Calculated properties

Ca2Pt3O8 (R-3m) was studied in G0W0 from r²SCAN, where its theoretical difference between the direct and fundamental G0W0 band gaps without excitonic effects equals 0.13 eV.